Simulation summary

Calculations on CuZnAuF6 (C2/c, No. 15) with r2SCAN yield an unsigned quadrupole coupling constant (QCC) of Zn of 15.3 MHz and a highest-frequency Zn NQR line of 4.48 MHz.
Calculations on Rh2In2Ga (P4/mbm, No. 127) with r2SCAN yield a reflection dip wavelength λ_dip of 400 nm and a minimum reflectance of the dip of 36 %.
With r2SCAN, we obtain for CoZr2S4 (Cm) a shear modulus G of 38.3 GPa, a modulus of elasticity of 97.1 GPa, a Poisson's ratio of 0.27, a mass density of 4.51 g/cc, an incompressibility K of 67.9 GPa and a universal anisotropy index A^U of 1.3.
With TM, we obtain for NbV2SiC4 (P3m1, No. 156) a mean density of states in a window of roughly ±0.2 eV centred on E_F of 0.594 states/eV per atom.